| Formula | Symmetry | System | Theory | Remark | Result |
|---|---|---|---|---|---|
| IrPd4RuSi3 | Amm2, #38 | - | N12 | - | electronic DOS in a window of about ±0.2 eV centered on the Fermi energy 0.613 states/eV per atom |
| GaHg2AgTe4 | I-42m, #121 | - | r2SCAN+rVV10 | - | formation enthalpy -0.2 eV atom⁻¹ |
| GdCoOsSi2 | I-4m2 | - | r²SCAN | - | g(E_F) 0.37 per eV per atom |
| Cu3AsS4 | I-42m | N on S's site, in the growth that favours it most | r2SCAN with HSE06 band edges | further charges may be stable | ΔH_f (E_F = E_VBM + E_g/2) 3.10 eV |
| NaTmS2(10-14) contacted by Pt(100) | - | - | r2SCAN+rVV10 with HSE06 band edges | this method failed a lab check: a barrier's change between two metals on one substrate; 4f levels left out | Schottky barrier Φ_n 1.30 eV; Schottky barrier Φ_p 1.87 eV |
| Pt2IrZn | Cmmm | - | HSE | - | frequency of the lowest Γ-point optical mode (negative values denote imaginary frequencies) 62.82 cm^-1 |
| Ni2Zr4N(111) slab | Fd-3m, #227 | spin-unpolarized | r²SCAN | - | E_surf 2.0 J m⁻² |
| Y2Ir3Si4 | Cmce | - | r²SCAN | - | computed bandgap 0.0 eV |
| Ni2ScGe2Si | I4/mmm, #139 | - | r²SCAN | - | resistivity–mean free path product along the worst axis 19.1 ×10⁻¹⁶ Ω m² |
| M-type LuTaO4 | C2/c | V on Ta's site | r2SCAN with HSE06 band edges | further charges may be stable | emission FWHM at 300 K for hole capture in charge state -1 0.67 eV |
| CN3SO2F3 | P2_1/c, #14 | - | r2SCAN+rVV10 | - | density of states effective mass for electrons 10 m_e; effective conduction band density of states (300 K) 8.4e+20 cm⁻³; spacing of the two lowest CBs 0.00 eV; effective mass of holes 13 m_e; valence band DOS mass 12 m_e; effective valence band density of states (300 K) 1.1e+21 cm⁻³ |
| AlPtMnTi | F-43m, #216 | temp. 300 K | r²SCAN | - | lattice thermal conductivity (k_L) 18 W/mK; phonon thermal conductivity of the isotopically pure crystal 18 W/mK; polycrystalline lattice thermal conductivity (100 nm grain size) 9.5 W/mK; thermal diffusivity of the lattice 6.6 mm²/s; volumetric specific heat at constant volume 2.71 MJ/(m³ K); heat-capacity-weighted mean anharmonic linewidth relative to frequency (%) 0.43 |